Simulation summary

| Crystal | Symmetry | Theory | Remark | Result |
|---|---|---|---|---|
| As2Ni7Sb2Zn | I4/mmm | r2SCAN meta-GGA | - | energy above hull (E_hull) 90 meV/atom; atomization energy per atom 3.90 eV/atom; Fermi-level density of states 0.61 per eV per atom; bare Sommerfeld coefficient 17.2 mJ/(mol K²); density 7.95 g/cm^3; ΔEf with SOC -0.161 eV/atom |
| Ag9Au2Pd | P4/mmm | r2SCAN meta-GGA | - | energy above hull (E_hull) 0.0 meV/atom; atomization energy per atom 3.13 eV/atom; Fermi-level density of states 0.21 per eV per atom; bare Sommerfeld coefficient 6.0 mJ/(mol K²); density 11.93 g/cm^3; ΔEf with SOC -0.065 eV/atom |
| FeNi12Pt3 | P4/mmm | r2SCAN meta-GGA | - | energy above hull (E_hull) 12 meV/atom; atomization energy per atom 4.94 eV/atom; Fermi-level density of states 1.11 per eV per atom; bare Sommerfeld coefficient 41.9 mJ/(mol K²); density 12 g/cm^3; ΔEf with SOC -0.092 eV/atom |
| Fe2GaNi | I4/mmm | r2SCAN meta-GGA | - | energy above hull (E_hull) 66 meV/atom; atomization energy per atom 4.35 eV/atom; Fermi-level density of states 0.98 per eV per atom; bare Sommerfeld coefficient 9.28 mJ/(mol K²); density 8.38 g/cm^3 |
| Ca2Ge4Ir3Mn | P-4m2 | r2SCAN meta-GGA | - | energy above hull (E_hull) 71 meV/atom; atomization energy per atom 5.04 eV/atom; Fermi-level density of states 0.55 per eV per atom; bare Sommerfeld coefficient 13.0 mJ/(mol K²); density 9.18 g/cm^3; ΔEf with SOC -0.601 eV/atom |
| AsNb3Te3 | P6_3/m | r2SCAN meta-GGA | - | heat capacity Cv at 50 K 53.2 J/(mol K); heat capacity Cv at 100 K 115.5 J/(mol K); heat capacity Cv at 200 K 155.4 J/(mol K); heat capacity Cv at 298 K 165.2 J/(mol K); heat capacity Cv at 600 K 172.2 J/(mol K); heat capacity Cv at 1000 K 173.6 J/(mol K) |
| xenotime thulium phosphate (TmPO4) | - | r2SCAN meta-GGA | - | heat capacity Cv at 50 K 13.2 J/(mol K); heat capacity Cv at 100 K 39.6 J/(mol K); heat capacity Cv at 200 K 76.2 J/(mol K); heat capacity Cv at 298 K 98.4 J/(mol K); heat capacity Cv at 600 K 129.6 J/(mol K); heat capacity Cv at 1000 K 141.6 J/(mol K) |
| Mn6PrSn6 | Immm | r2SCAN meta-GGA | - | energy above hull (E_hull) 14 meV/atom; Fermi-level density of states 0.61 per eV per atom; bare Sommerfeld coefficient 18.7 mJ/(mol K²); density 7.53 g/cm^3; total magnetic moment μ_tot excluding 4f electrons 2.27 μB per formula unit; ΔEf with SOC -0.190 eV/atom |
| AgPdZr | I4mm | PBEsol+DMFT | - | γ 3.342 mJ/(mol K²) |
| a-Te49S23Si16Sb12 | - | r²SCAN+rVV10 | a learned potential made the glass | phonon entropy at 300 K 4.94 k_B per atom; ZPVE 31.6 meV/atom |
| AlGaTi3 | Cm | PBEsol+DMFT | - | γ 16.695 mJ/(mol K²) |
| SrAuSn | C2/m | r2SCAN meta-GGA | - | energy above hull (E_hull) 66 meV/atom; atomization energy per atom 3.57 eV/atom; Fermi-level density of states 0.39 per eV per atom; bare Sommerfeld coefficient 2.76 mJ/(mol K²); density 8.39 g/cm^3; ΔEf with SOC -0.758 eV/atom |